DFT results

Compound; Theory; Calculated energy gap of GaN [eV]
GaN/In0.25Al0.75N on GaN(10−10); HSE06 + SOC; 3.222